Calculated properties

Sc2Fe3Pt in P6_3/mmc by DFT-r2SCAN -> unit cell volume 185.3 Å³, number of formula units Z 2